We ran MEAM (force field) on 57R-SiC (R3m) and found that its unit cell volume (hexagonal axes, 114 atoms) is 1180 Å³.

We ran DFT (PBEsol) on Y2PtCu (No. 38) and found that its cell volume V is 169.5 Å³ and its number of formula units Z is 2.

We ran DFT-LDA on PbCdSe2 (P63mc) and found that its conventional cell volume (Z = 2) is 230.8 Å³ and its volume per atom is 28.85 Å³.

When KRhP (P4/nmm) is calculated with vdW-DF3-opt2, the cell volume (6 atoms) is 155.2 Å³.

We ran PET-OMat-S (machine-learned potential) on ZrNbFe2Co2 (Imm2) and found that its unit cell volume is 162.4 Å³, its number of formula units Z is 2 and its volume per atom is 13.54 Å³.

When alpha-SnSe is calculated with rev-vdW-DF2, the unit cell volume (8 atoms) is 218.9 Å³.

We ran DFT (PBEsol) on naldrettite (Pd2Sb) and found that its unit cell volume (24 atoms) is 410.6 Å³ and its volume per atom is 17.11 Å³.

When Rb2AlH2F3 (No. 65) is calculated with r2SCAN meta-GGA, the volume of the unit cell is 288.6 Å³ and the number of atoms in the cell is 16.

When ordered Zr0.5Hf0.5O2 (No. 59) is calculated with DFT (PBE), the cell volume (12 atoms) is 137.8 Å³.

When CoNi3Au2Cu2N2 (No. 69) is calculated with r2SCAN meta-GGA, the cell volume (Z = 4) is 452.8 Å³.

We ran r2SCAN+rVV10 on ZnS (P4/nmm) and found that its cell volume V is 77.00 Å³ and its number of atoms in the cell is 4.

We ran HSE06 hybrid DFT on PtIn (No. 166) and found that its unit cell volume (hexagonal axes) is 105.8 Å³ and its number of atoms in the cell is 6.

We ran r2SCAN meta-GGA on Sr3Sc2Au2O5Se2 (No. 139) and found that its unit cell volume (Z = 2) is 476.9 Å³.

We ran r2SCAN meta-GGA on La3In5O12 (No. 230) and found that its cell volume (160 atoms) is 2389 Å³.

When IrCuAl2 (No. 67) is calculated with r2SCAN+D3(BJ), the conventional cell volume (16 atoms) is 209.3 Å³.

We ran LAK on LiTiRhPb (F-43m) and found that its cell volume is 267.4 Å³ and its number of formula units Z is 4.

When Li8In3 (No. 166) is calculated with r2SCAN meta-GGA, the cell volume (hexagonal axes) is 606.5 Å³ and the number of formula units Z is 3.

When Pd3P2Se6S2 (No. 164) is calculated with r2SCAN+rVV10, the unit-cell volume (13 atoms) is 325.4 Å³.

We ran r2SCAN meta-GGA on ScMgPtCu (No. 216) and found that its unit cell volume (Z = 4) is 261.3 Å³ and its volume per atom is 16.33 Å³.

We ran DFT (PBEsol) on MoGe2 (Pnma) and found that its cell volume is 185.7 Å³ and its number of formula units Z is 4.

We ran r2SCAN meta-GGA on CuInTeO6 (No. 102) and found that its volume of the unit cell (18 atoms) is 204.3 Å³ and its volume per atom is 11.35 Å³.

We ran DFT (PBEsol) on Pd3Au3Ag (P63/m) and found that its volume of the unit cell (14 atoms) is 222.5 Å³.

When Ir2InGa (No. 123) is calculated with optB86b-vdW, the volume of the conventional unit cell is 61.87 Å³ and the number of formula units Z is 1.

When InSnP (No. 156) is calculated with r2SCAN meta-GGA, the unit cell volume is 173.5 Å³, the number of formula units Z is 2 and the volume per atom is 28.91 Å³.

When C15b Laves phase MgCu4Sn is calculated with DFT (PBE), the unit cell volume (24 atoms) is 355.4 Å³.

When Ag2CdZn3In2S8 (P1) is calculated with r2SCAN meta-GGA, the conventional cell volume is 362.7 Å³ and the number of formula units Z is 1.

We ran r2SCAN meta-GGA on W2O3(PO4)2 (Pnma) and found that its conventional cell volume is 794.4 Å³ and its number of formula units Z is 4.

When HoTi2Al (No. 65) is calculated with r2SCAN meta-GGA, the volume of the unit cell (Z = 20) is 1647 Å³.

We ran r2SCAN meta-GGA on ZnAl2GeN4 (No. 31) and found that its volume of the conventional unit cell (16 atoms) is 173.9 Å³.

When Ta3NbRe2 (P4/mmm) is calculated with MS-PBEl, the conventional cell volume is 99.12 Å³ and the number of formula units Z is 1.

We ran r2SCAN meta-GGA on WSi3C4 (No. 160) and found that its cell volume (hexagonal axes) is 263.6 Å³ and its number of atoms in the cell is 24.

We ran r2SCAN meta-GGA on LiNbN2 (Pc) and found that its conventional cell volume (Z = 2) is 90.40 Å³ and its volume per atom is 11.30 Å³.